DFT results

GeSiC (P3̄m1, No. 164), (0001)-plane biaxial strain: -2.4% by r2SCAN+rVV10 -> density of states within about 0.2 eV of the Fermi energy 0.158 states/eV per atom, energy relative to the unstrained structure 20.04 meV/atom, mean in-plane stress (negative in compression) -9.307 GPa
LaPt₂Zn₂ (P4/mmm, No. 123) by PBEsol -> density of states within about 0.2 eV of the Fermi energy 0.482 states/eV per atom